Q: What does PBEsol give for CsMgBeCl5 in P1 (remark: doubtful)?
A: The orientationally averaged effective hole mass (harmonic average) is 2.470 mₑ.

Q: What does r2SCAN+D3(BJ) give for C10H6S2 in P-1, No. 2 (remark: doubtful)?
A: The orientationally averaged effective hole mass (harmonic average) is 3.318 mₑ.

Q: What does r2SCAN+D3(BJ) give for Te2As2Se in R-3m, No. 166 (remark: doubtful)?
A: The orientationally averaged effective hole mass (harmonic average) is 0.249 mₑ.

Q: What does LDA give for ScIn3BN5 in R3m?
A: The orientationally averaged effective hole mass (harmonic average) is 0.461 mₑ.